compound  symmetry  method  remark  total spin moment per formula unit [μB]
GdRbS2  R-3m  PBEsol+U+SOC  other calculations of this phase find no net moment  6.96
LiHf2VN4  I-4m2  DFT (PBEsol)  -  0.00
Al2BC  R-3m  r2SCAN meta-GGA  -  0.00
CoCu5Al4  P3m1  r²SCAN+rVV10  another spin order may be lower  1.92
L12 Ni3Fe  -  PBEsol+SOC  -  4.65
(NH4)2Fe(C2O4)Cl3·2H2O  P21/m  r²SCAN+U+rVV10  -  0.00
Ba3FeVO7  I4mm  r2SCAN meta-GGA  -  0.00
MgHf3S6  I41/amd  r²SCAN+rVV10  -  0.00
CeNi2B2  I4/mmm  r2SCAN meta-GGA  -  1.03
Sc2IrAl  Fm-3m  r2SCAN meta-GGA  -  0.00
KZnInAs2  Pnma  HSE06+D3  -  0.00
USb2O6  C2/m  r²SCAN+rVV10  -  0.00